Simulation summary

Task: estimate the r2SCAN meta-GGA result for ScCoIn (space group Cmcm).
Answer: colour CIELAB (L*) 73, colour CIELAB (a*) -1, colour CIELAB (b*) -1 and colour CIELAB (C*) 2

Task: estimate the r2SCAN meta-GGA result for Cu2Au8Al (space group C2/m).
Answer: colour CIELAB (L*) 84, colour CIELAB (a*) 5, colour CIELAB (b*) 16 and colour CIELAB (C*) 16

Task: estimate the r2SCAN meta-GGA result for V5WRu2 (space group I4/mmm).
Answer: colour CIELAB (L*) 81, colour CIELAB (a*) -2, colour CIELAB (b*) 0.00 and colour CIELAB (C*) 2

Task: estimate the r2SCAN meta-GGA result for TaRu6In5 (space group Cmmm).
Answer: colour CIELAB (L*) 74, colour CIELAB (a*) 0.00, colour CIELAB (b*) -2 and colour CIELAB (C*) 2

Task: estimate the r2SCAN meta-GGA result for ScRuIn3 (space group Pm-3m).
Answer: colour CIELAB (L*) 75, colour CIELAB (a*) 0.00, colour CIELAB (b*) 2 and colour CIELAB (C*) 2

Task: estimate the r2SCAN meta-GGA result for Zr5Al2C3 (space group R-3m).
Answer: colour CIELAB (L*) 72, colour CIELAB (a*) 1, colour CIELAB (b*) -2 and colour CIELAB (C*) 3

Q: What does r2SCAN+rVV10 give for InSn2Te4 (space group I-42d)?
A: The colour CIELAB (L*) is 69, the colour CIELAB (a*) is 7, the colour CIELAB (b*) is -8 and the colour CIELAB (C*) is 11.

Q: What does r2SCAN meta-GGA give for Mg3Zr2In3 (space group Pmmm)?
A: The colour CIELAB (L*) is 77, the colour CIELAB (a*) is -1, the colour CIELAB (b*) is 4 and the colour CIELAB (C*) is 4.

Q: What does r2SCAN meta-GGA give for TlAgO2 (space group R-3m)?
A: The colour CIELAB (L*) is 54, the colour CIELAB (a*) is 0.00, the colour CIELAB (b*) is 1 and the colour CIELAB (C*) is 1.

Q: What does r2SCAN meta-GGA give for Hf2ZnGa (space group Amm2)?
A: The colour CIELAB (L*) is 71, the colour CIELAB (a*) is 0.00, the colour CIELAB (b*) is 6 and the colour CIELAB (C*) is 6.

Task: estimate the r2SCAN meta-GGA result for Pd2InBi (space group Pbcm).
Answer: colour CIELAB (L*) 84, colour CIELAB (a*) 1, colour CIELAB (b*) 6 and colour CIELAB (C*) 6

Q: What does r2SCAN meta-GGA give for Hf2Zr2O (space group P4/mmm)?
A: The colour CIELAB (L*) is 82, the colour CIELAB (a*) is -1, the colour CIELAB (b*) is 1 and the colour CIELAB (C*) is 2.

Task: estimate the r2SCAN meta-GGA result for FeNi2Pt (space group P4/mmm).
Answer: colour CIELAB (L*) 86, colour CIELAB (a*) 1, colour CIELAB (b*) -1 and colour CIELAB (C*) 1

Q: What does r2SCAN+rVV10 give for SrSbF (space group P21/m)?
A: The colour CIELAB (L*) is 80, the colour CIELAB (a*) is -2, the colour CIELAB (b*) is 12 and the colour CIELAB (C*) is 12.

Task: estimate the r2SCAN meta-GGA result for LaPt3Si2 (space group C2/m).
Answer: colour CIELAB (L*) 77, colour CIELAB (a*) -1, colour CIELAB (b*) 11 and colour CIELAB (C*) 11

Task: estimate the r2SCAN meta-GGA result for V2CrRu (space group P4/mmm).
Answer: colour CIELAB (L*) 83, colour CIELAB (a*) -2, colour CIELAB (b*) 1 and colour CIELAB (C*) 2